First-principles data

Li2CrV(PO4)2(OH)2 (space group P-1) was studied in r2SCAN+U, where its effective hole mass along a direction 17° from the a axis equals 5.2 m_0, its hole mass 5° off [101] equals 9.6 m_0 and its effective mass of holes normal to the (010) plane equals 48 m_0.
the SnWO4(010)/LaGaO3(110) interface was studied in r2SCAN+rVV10 with HSE06 band edges, where its valence band step from LaGaO3 to SnWO4 equals 1.78 eV and its conduction band step from LaGaO3 to SnWO4 equals -1.95 eV.
Holes in BaAsS2 (space group P21/c) was studied in r2SCAN + SOC, where its peak relaxation-time-normalized power factor at 300 K equals 16 ×10¹⁰ W/(m K² s), its peak relaxation-time-normalized power factor at 600 K equals 24 ×10¹⁰ W/(m K² s) and its peak relaxation-time-normalized power factor at 900 K equals 26 ×10¹⁰ W/(m K² s).
Within r2SCAN, SrZrN2 (space group R-3m) is found to have a dE_g/dP of -8.2 meV/GPa, a theoretical band-gap deformation potential dE_g/d ln V of 1.34 eV, a theoretical change in the smallest direct energy gap per unit volumetric strain of 1.89 eV and a hydrostatic bulk modulus of 162 GPa.